DFT results

At the DFT-r2SCAN level, In2IrSm [Cmcm, no. 63] (remark: metallic, and in good metals electrons carry most of the heat) shows an electronic contribution to the thermal conductivity at 300 K (Wiedemann–Franz law) of 21 W m-1 K-1, a B/G of 2.98, a speed of sound (longitudinal) of 3.69 km/s, a v_t of 1.78 km/s, a mean sound speed of 2.00 km/s, a Debye temperature (Θ_D) of 211 K and an amorphous limit of the lattice thermal conductivity of 0.51 W m-1 K-1.
According to DFT-r2SCAN, BaPdSn2 [R-3m, no. 166] (remark: metallic, and in good metals electrons carry most of the heat) has an electronic contribution to the thermal conductivity at 300 K (Wiedemann–Franz law) of 31 W m-1 K-1, a B/G of 2.02, a speed of sound (longitudinal) of 3.62 km/s, a v_t of 1.97 km/s, a mean sound speed of 2.20 km/s, a Debye temperature (Θ_D) of 214 K and an amorphous limit of the lattice thermal conductivity of 0.45 W m-1 K-1.
At the DFT-r2SCAN level, Ag2Al7 [P-31m, no. 162] (remark: metallic, and in good metals electrons carry most of the heat) shows an electronic contribution to the thermal conductivity at 300 K (Wiedemann–Franz law) of 110 W m-1 K-1, a B/G of 2.54, a speed of sound (longitudinal) of 5.65 km/s, a v_t of 2.87 km/s, a mean sound speed of 3.22 km/s, a Debye temperature (Θ_D) of 378 K and an amorphous limit of the lattice thermal conductivity of 0.99 W m-1 K-1.
At the DFT-r2SCAN level, Ni4CuZn5 [P4/mmm] (remark: metallic, and in good metals electrons carry most of the heat) shows an electronic contribution to the thermal conductivity at 300 K (Wiedemann–Franz law) of 150 W m-1 K-1, a B/G of 2.76, a speed of sound (longitudinal) of 5.20 km/s, a v_t of 2.57 km/s, a mean sound speed of 2.88 km/s, a Debye temperature (Θ_D) of 378 K and an amorphous limit of the lattice thermal conductivity of 1.1 W m-1 K-1.
At the DFT-r2SCAN level, Al4CoLa [Pmma, no. 51] (remark: metallic, and in good metals electrons carry most of the heat) shows an electronic contribution to the thermal conductivity at 300 K (Wiedemann–Franz law) of 12 W m-1 K-1, a B/G of 1.37, a speed of sound (longitudinal) of 6.15 km/s, a v_t of 3.74 km/s, a mean sound speed of 4.14 km/s, a Debye temperature (Θ_D) of 469 K and an amorphous limit of the lattice thermal conductivity of 1.1 W m-1 K-1.
According to DFT-r2SCAN, Ho5S7 [C2/m, no. 12] (remark: metallic, and in good metals electrons carry most of the heat) has an electronic contribution to the thermal conductivity at 300 K (Wiedemann–Franz law) of 9.9 W m-1 K-1, a B/G of 1.98, a speed of sound (longitudinal) of 4.71 km/s, a v_t of 2.59 km/s, a mean sound speed of 2.89 km/s, a Debye temperature (Θ_D) of 305 K and an amorphous limit of the lattice thermal conductivity of 0.69 W m-1 K-1.
According to DFT-r2SCAN, Pt3Ta [Pmmn, no. 59] (at 300 K) (remark: metallic, and in good metals electrons carry most of the heat; the lattice part leaves out scattering by electrons, so may be too high) has an electronic contribution to the thermal conductivity at 300 K (Wiedemann–Franz law) of 22 W m-1 K-1, a lattice thermal conductivity κ_L of 6.2 W m-1 K-1, a lattice thermal conductivity κ_pure of isotopically pure material of 6.3 W m-1 K-1, a κ_lat (grain size 100 nm) of 4.9 W m-1 K-1, a lattice thermal diffusivity α_L of 2.4 mm²/s, a volumetric heat capacity at constant volume of 2.58 MJ/(m³ K) and a specific-heat-weighted anharmonic phonon linewidth in percent of frequency of 1.0.
According to DFT-r2SCAN, Al7Mg6 [R-3m, no. 166] (remark: metallic, and in good metals electrons carry most of the heat) has an electronic contribution to the thermal conductivity at 300 K (Wiedemann–Franz law) of 76 W m-1 K-1, a B/G of 2.38, a speed of sound (longitudinal) of 6.53 km/s, a v_t of 3.39 km/s, a mean sound speed of 3.79 km/s, a Debye temperature (Θ_D) of 423 K and an amorphous limit of the lattice thermal conductivity of 1.0 W m-1 K-1.